First-principles data

r2SCAN gives NdPdGe2 (Cmcm) a K<sub>0</sub> of 101 GPa.

r2SCAN predicts that LaNi<sub>3</sub>Zn<sub>9</sub> (C2/m) has a plasma frequency ω<sub>p</sub> of 3.86 eV, a Fermi-surface rms average of v<sub>F</sub> of 4.24 ×10⁵ m/s, a resistivity–mean free path product (ρλ) of 15.0 ×10⁻¹⁶ Ω m², a plasma frequency along the direction where it is lowest of 3.55 eV, a maximum plasma frequency of 4.13 eV and a ρλ along the most favorable axis of 13.7 ×10⁻¹⁶ Ω m².